First-principles data

* rhombohedral graphite (carbon) in R-3m, +1.5% strain along [11-20], no Poisson relaxation: optB88-vdW strain-induced change in total energy 6.122 meV atom⁻¹, axial stress under uniaxial loading (tensile positive) 14.73 GPa
* LuBiO3 in C2/c, O vacancy, site 8f at 0.15 0.04 0.83: r²SCAN with HSE06 band edges (remark: further charges may be stable) (2+/0) thermodynamic transition level above the valence band edge 2.92 eV, (2+/0) thermodynamic transition level below the conduction band edge 1.18 eV, (0/2-) thermodynamic transition level above the valence band edge 3.30 eV, (0/2-) thermodynamic transition level below the conduction band edge 0.80 eV
* SnZnAg in I4/mmm: r²SCAN Im ε_inter at ħω = 3 eV 9.0, Im ε_inter at ħω = 5 eV 3.3
* FrSc(SeO4)2 in P-3, Zn on Sc's site: r²SCAN with HSE06 band edges (remark: further charges may be stable) FWHM at room temperature of the luminescence from electron capture by a centre of charge 0 0.78 eV
* Ba6P3O in Cmc2_1: r²SCAN+rVV10 formation energy -1.47 eV/atom
* AlRuMo6C4 in P-6m2: PET-MAD-S 1.6 (machine-learned potential) B0 251 GPa
* PtC10N2H8Cl2F2 in P-1: r²SCAN+rVV10 formation energy -0.28 eV/atom
* Ba3SrIr2O9 in P-3m1: r²SCAN density of electronic states at εF 0.16 per eV per atom
* ZnPt3Ni4 in Pmma: r²SCAN average volume per atom 12.8 Å³ per atom
* Zn2CuCa2As3 in P6_3/mmc: r²SCAN one-dimensional rms displacement of Ca atoms at 0 K 0.052 Å, one-dimensional rms displacement of Cu atoms at 0 K 0.047 Å, one-dimensional rms displacement of Zn atoms at 0 K 0.048 Å, one-dimensional rms displacement of As atoms at 0 K 0.042 Å
* AlNi6Mn in Fm-3m: r²SCAN (remark: not an altermagnet) transport spin polarization for the optimal current direction 0.00 %, maximum altermagnetic spin splitting 0.00 eV, avg. altermagnetic splitting ΔE_avg 0.000 eV
* a-BaO-ZrO2-La2O3 (37.9 mol% ZrO2 and 18.3 mol% La2O3, balance BaO): r²SCAN (remark: a learned potential made the glass) zero-frequency dielectric constant 20.181